Simulation summary

Rb4F3Br (Pmmm) by vdW-DF-cx (remark: doubtful) → hole mass (harmonic mean over directions) 1.642 m_e
Ba2IrPtZn6 (Fm-3m) by r²SCAN → states at the Fermi level per eV per atom of its element (Ba 5d) 0.41, states at the Fermi level per eV per atom of its element (Ir 5d) 0.10, states at the Fermi level per eV per atom of its element (Pt 5d) 0.079, states at the Fermi level per eV per atom of its element (Zn 3d) 0.005
PbLi2GeTeS2Se (Cm) by rVV10 (remark: doubtful: it includes the strain energy of another functional's geometry) → energy of mixing from Li2PbGeS3Se and Li2PbGeTe3Se in the Cm structure 15.53 meV/atom
tetragonal ZrH2(101)/cubic Lu2O3(110) interface by r2SCAN+rVV10 → shortest distance across 2.12 Å, interface dipole 1.70 eV
film of MoPt on a-Al2O3 by r2SCAN with HSE06 band edges (remark: a learned potential made the glass; doubtful) → hole barrier 3.718 eV
antiperovskite Ca3BiN (Pm-3m), interstitial Bi by r2SCAN with HSE06 band edges → zero phonon line (electron capture at charge 0) 0.85 eV, relaxation energy (electron capture at charge 0) 0.31 eV, mean phonon energy (electron capture at charge 0) 39 meV, lower bound on the Huang Rhys factor (electron capture at charge 0) 7.9, classical barrier to nonradiative capture (electron capture at charge 0) 0.24 eV, emission peak if radiative (electron capture at charge 0) 0.54 eV
ZnAu3Cu12 (P4/mmm) by r²SCAN → states at Fermi level with spin-orbit coupling 0.28 per eV per atom
Zn2MgSb2 (P-3m1) by r²SCAN → density 5.65 g/cm³, energy above competing phases 20 meV/atom, cohesive energy 2.14 eV/atom, states at Fermi level 0.11 per eV per atom
Ti5Ge3O (P6_3/mcm), Zr_Ti center (8-fold site), 1 out of 20 by HSE06 → density of states within about 0.4 eV of the Fermi level 0.382 states/eV per atom
CuFe2InSe4 (I-42m) by r2SCAN+U → lowest optical vibration 59 cm⁻¹
Cu2HgGeS3Se (Cm) by PET-MAD-S 1.6 (machine-learned potential) → bulk modulus 66 GPa
PuSe2 (P4/nmm) by r²SCAN → wavelength (dip in reflectance) 470 nm, reflectance (dip in reflectance) 22 %
BiCsP2S6 (P2_1) by r2SCAN+rVV10 shifted to the HSE06 gap → refractive index at 589 nm (at 18° from a) 2.59, refractive index at 589 nm (along b) 2.60, refractive index at 589 nm (at 23° from c) 2.65
Cs2PuS3 (P21/m) by r2SCAN+rVV10 → electron density of states mass 14 m_e, effective density of conduction states at 300 K 1.4e+21 per cm³, distance to the next conduction band of its spin 0.00 eV, distance to the conduction bottom of the other spin 1.28 eV, hole mass 1.6 m_e, hole density of states mass 1.7 m_e
Ga4CuIr3La2 (P-4m2), +1% (110) biaxial strain by r²SCAN → strain normal to the (110) plane -1.632 %
PuZnKSe3 (Cmcm) by r2SCAN+rVV10 → magnetisation 0.35 T
PtTlPO6 (P312) by GGA-PBEsol → volume 11.0 Å³/atom
Ba2GeS4 (Pnma), V_S center, Wyckoff site 4c, atomic coordinates 0.19, 0.25, 0.41 by r2SCAN+rVV10 with HSE06 band edges (remark: further charges may be stable; The perfect crystal gains by a distortion that a defect or a carrier set off in another calculation, so it is probably unstable at 0 K, and these numbers are for the undistorted form; From another starting structure this defect rearranged the whole cell, so a lower form exists, its energies are upper limits, and its levels may be wrong) → transition level above valence band (+2/+1) 1.18 eV, transition level below conduction band (+2/+1) 2.19 eV, transition level above valence band (+1/0) 1.26 eV, transition level below conduction band (+1/0) 2.11 eV
ScCuS2 (P3m1), H_i center by r2SCAN with HSE06 band edges → transition level above valence band (+1/-1) 1.14 eV, transition level below conduction band (+1/-1) 0.76 eV
AmNaFr2Cl6 (Fm-3m) by r2SCAN+rVV10 → energy above hull 0.0 meV/atom, density 4.85 g/cm³, formation energy with spin-orbit coupling -2.376 eV/atom
CdSnSbP (Cc), Sb vacancy, in the growth that favours it most by r2SCAN+rVV10 with HSE06 band edges (remark: further charges may be stable) → formation energy with Fermi level at valence band top (charge 0) 1.66 eV, formation energy with Fermi level at valence band top (charge -1) 1.83 eV
Ag2CdGeTe3Se (Cm), holes by r2SCAN + SOC (remark: The undoped crystal's own electrons and holes change the coefficient by 10 μV/K or more up to 10¹⁸ per cm³ at 300 K, up to 10¹⁹ at 600 K and up to 10²⁰ at 900 K, and the second set's often at heavier doping and lower temperature too. Those values, of which some even have their sign reversed, hang on the gap, and on giving electrons and holes the same relaxation time. r2SCAN usually makes a gap too narrow. HSE06 gives these bands a gap of 0.50 eV) → Seebeck coefficient at 600 K (doping 1e+18 per cm³) -63 μV/K, Seebeck coefficient at 600 K (doping 1e+19 per cm³) 230 μV/K, Seebeck coefficient at 600 K (doping 1e+20 per cm³) 197 μV/K, Seebeck coefficient at 600 K (doping 1e+21 per cm³) 96 μV/K
V4Ba3O13 (C2/c) by r²SCAN → bulk over shear modulus 2.95, longitudinal sound speed 4.04 km/s, transverse sound speed 1.95 km/s, mean sound speed 2.19 km/s, Debye temperature 255 K, minimum lattice thermal conductivity 0.67 W/(m K)
ScBi2CaO6 (R3) by r²SCAN → bulk modulus 113 GPa
Sn2CuPd6 (P4_2/mnm) by r²SCAN → states at the Fermi level per eV per atom of its element (Pd 4d) 0.29, states at the Fermi level per eV per atom of its element (Cu 3d) 0.12, states at the Fermi level per eV per atom of its element (Sn 5s) 0.079, states at the Fermi level per eV per atom of its element (Sn 5p) 0.46
Ga7Zn2Mg2 (C2/m) by r²SCAN → unscreened plasma energy of free electrons 6.52 eV, least unscreened plasma energy over polarisations 5.44 eV, lowest plasmon 13.32 eV, plasmonic quality −ε1/ε2 at 633 nm 1.2, sunlight absorbed by an opaque piece 18 %, daylight through a 10 nm film 10 %
Pd6TiY (P4/mmm) by r²SCAN → states at the Fermi level per eV per atom of its element (Y 4d) 0.22, states at the Fermi level per eV per atom of its element (Ti 3d) 0.59, states at the Fermi level per eV per atom of its element (Pd 4d) 0.074
monoclinic ZrO2 (P21/c), C on O's site next to Sr on Zr's site by HSE06 → net spin moment (charge +2) 0 μB, net spin moment (charge 0) 0 μB, net spin moment (charge -1) 1 μB, net spin moment (charge -2) 0 μB, net spin moment (charge -4) 0 μB
Pt2HfNbS8 (C2/m) by r2SCAN+rVV10 → lattice constant a 23.12 Å, lattice constant b 3.513 Å, lattice constant c 6.106 Å, density 6.369 g/cm³, mean distance to the nearest neighbour 2.440 Å, β of the conventional cell 105.2 °
Zn6S3Se2Te (P3m1), under biaxial strain of +1.5% in the (0001) plane, other dimensions fixed by SevenNet-l3i5+D3(BJ) (machine-learned potential) → lowest optical phonon at the zone centre (negative if imaginary) 24.03 cm⁻¹
Ag2CdSiS4 (I-42m) by r²SCAN → density 4.51 g/cm³, energy above competing phases 14 meV/atom, cohesive energy 3.47 eV/atom
ZnSr2Te2F2 (P-4m2) by TM → volume 23.5 Å³/atom